Calculated properties

With r2SCAN+rVV10, we obtain for C16H10ClNO2 (space group P-1) a principal component of the electric field gradient at the nitrogen site of -8.33 ×10²¹ V/m², an EFG asymmetry (N) of 0.09, a N quadrupolar coupling magnitude of 4.12 MHz, a highest-frequency N NQR line of 3.18 MHz, a principal component of the electric field gradient at the chlorine site of 35.8 ×10²¹ V/m² and an EFG asymmetry (Cl) of 0.17.

Calculations on MoTi5C6 (space group C2/m) with DFT (r2SCAN) yield a principal component of the electric field gradient at the molybdenum site of 0.52 ×10²¹ V/m², an EFG asymmetry (Mo) of 0.22, a Mo quadrupolar coupling magnitude of 0.274 MHz and a highest-frequency Mo NQR line of 0.082 MHz.